Simulation summary

r2SCAN gives Y3Rh2Al9 in Immm a reflectance (λ = 450 nm) of 51 %, a reflectance (λ = 550 nm) of 55 %, a reflectance (λ = 633 nm) of 59 % and a reflectance (λ = 650 nm) of 59 %. PBEsol predicts that PtCu3 in Pm-3m has a mean Fermi velocity ⟨v_F⟩ of 5.481 10⁵ m/s. r2SCAN predicts that InGaMoO6 in P4_2nm has an energy above hull (E_hull) of 91 meV per atom, an atomisation energy per atom of 5.05 eV per atom and a density of 6.16 g/cm3. r2SCAN predicts that CrTa2Se4 in C2/m has a bulk modulus B of 83 GPa. r2SCAN+U+rVV10 predicts that TlBiNiCl6 in P312 has a formation energy from the elements of -1.08 eV per atom. r2SCAN predicts that MgPd2Al9 in I4_1/amd (remark: metallic, and in good metals electrons carry most of the heat) has a K/G of 2.83, a longitudinal sound velocity of 6.00 km s⁻¹, a transverse speed of sound of 2.94 km s⁻¹, a mean sound velocity v_m of 3.31 km s⁻¹, a Debye characteristic temperature of 384 K and a minimal lattice thermal conductivity (k_min) of 1.0 W m⁻¹ K⁻¹. r2SCAN gives Pd7AuAs2 in I4/mmm an imaginary part of the interband dielectric function at 0.5 eV of 90, an imaginary part of the interband dielectric function at 0.75 eV of 40, an imaginary part of the interband dielectric function at 1 eV of 31, an imaginary part of the interband dielectric function at 1.25 eV of 23, an imaginary part of the interband dielectric function at 1.5 eV of 17 and an imaginary part of the interband dielectric function at 2 eV of 14. r2SCAN predicts that VFe2Pt2 in C2/m has a single-crystal elastic constant C44 of 112 GPa, a single-crystal elastic constant C55 of 63.9 GPa, a single-crystal elastic constant C66 of 127 GPa, a single-crystal elastic constant C15 of 26.7 GPa, a single-crystal elastic constant C25 of -27.9 GPa and a single-crystal elastic constant C35 of -13.3 GPa. r2SCAN predicts that the (10-10) surface plane of HfMn2 in P6_3/mmc (terminated by Mn over 2 Hf) has a m_loc of the uppermost Mn sites of 3.93 μ_B. r2SCAN predicts that SrIn5O8 in F-43m has a G of 35 GPa and a Young's modulus of 96 GPa. r2SCAN gives Ta5Si in Cmmm a square root of the mean-square Fermi velocity of 0.43 ×10⁶ m/s, an electron–phonon coupling-weighted log-average phonon energy ħω_log of 13 meV, a λ-weighted rms phonon frequency √⟨ω²⟩ of 16 meV, an electron-phonon coupling constant λ times mean square phonon energy of 110 meV², a median phonon energy weighted by α²F(ω)/ω of 14 meV and a highest phonon energy ħω_max of 39 meV. PBEsol predicts that Ni3CoInBi in P-6m2 has an electronic DOS in a window of about ±0.2 eV centered on the Fermi energy of 0.806 states/eV per atom, a Hill shear modulus of 30.48 GPa, a Hill Young's modulus E_H of 85.84 GPa, an elastic stiffness c11 of 224.0 GPa, an elastic stiffness c12 of 190.0 GPa and an elastic stiffness c13 of 73.55 GPa.